Computed values

* GaSb3(PO4)6 (No. 146): DFT (r2SCAN) CV at 50 K 71 J/(mol K), CV at 100 K 204 J/(mol K), CV at 200 K 411 J/(mol K), CV at 298 K 537 J/(mol K), CV at 600 K 724 J/(mol K), CV at 1000 K 796 J/(mol K)
* VCrW (No. 107): PBEsol+DMFT γ 3.459 mJ/(mol K²)
* Mo2WAl (P4/mmm): PBEsol+DMFT γ 9.724 mJ/(mol K²)
* HfPd8Zn2 (No. 12): DFT (r2SCAN) distance to the convex hull 57 meV/atom, atomization energy per atom 4.37 eV atom⁻¹, electronic density of states at the Fermi level N(EF) 0.50 per eV per atom, γ_bare 13.0 mJ/(mol K²), mass density 11.65 g/cm³, DFT+SOC formation energy -0.539 eV atom⁻¹
* ZrRuGa (No. 189): PBEsol+DMFT γ 2.022 mJ/(mol K²)
* TiCo3 (0001) surface (No. 194), 10.3 Å thick film: PBEsol+DMFT γ 30.436 mJ/(mol K²)
* Co2Se3 (cobalt(III) selenide) (No. 163): DFT (r2SCAN) distance to the convex hull 15 meV/atom, atomization energy per atom 3.73 eV atom⁻¹, electronic density of states at the Fermi level N(EF) 0.28 per eV per atom, γ_bare 3.35 mJ/(mol K²), mass density 6.81 g/cm³
* Zr2N (No. 136): a learned potential, harmonic, on a structure that the potential relaxed and DFT didn't upper-to-lower edge frequency ratio of the lowest phonon band gap (machine-learning potential, 1 if no gap) 1.58, zero-point energy from a machine-learned potential 54.4 meV/atom, MLIP vibrational entropy S_vib at 298 K 67.5 J/(mol K)
* Co2Ga2Ge (No. 164): PBEsol+DMFT γ 9.655 mJ/(mol K²)
* RuCoAl (No. 63): PBEsol+DMFT γ 43.14 mJ/(mol K²)
* CaCu4In (No. 216): DFT (r2SCAN) frequency of the lowest Γ-point optical mode (negative values denote imaginary frequencies) 103.7 cm⁻¹, direction-averaged CLTE at room temperature 17.50 ppm/K, thermodynamic Grüneisen parameter γth at room temperature 1.961, Cp (300 K) 149.28 J/(mol K), absolute entropy at 298.15 K 218.10 J/(mol K)
* NdCo2Ge2 (No. 139): DFT (r2SCAN) distance to the convex hull 0.0 meV/atom, electronic density of states at the Fermi level N(EF) 0.54 per eV per atom, γ_bare 6.40 mJ/(mol K²), mass density 8.13 g/cm³, net magnetic moment excluding 4f moments 0.00 μB per formula unit